Simulation summary

Compound  Symmetry  Method  Result
In3Ga11  Immm  r2SCAN  energy above the convex hull 95 meV atom⁻¹; cohesive energy 2.65 eV per atom; DOS(EF) 0.39 per eV per atom; bare electronic specific heat coefficient γ 12.7 mJ/(mol K²); density 6.55 g/cm^3
CoPd2  Immm  r2SCAN  isochoric molar heat capacity at 50 K 21.3 J/(mol K); isochoric molar heat capacity at 100 K 49.8 J/(mol K); isochoric molar heat capacity at 200 K 66.9 J/(mol K); isochoric molar heat capacity at 298 K 71.1 J/(mol K); isochoric molar heat capacity at 600 K 73.8 J/(mol K); isochoric molar heat capacity at 1000 K 74.4 J/(mol K)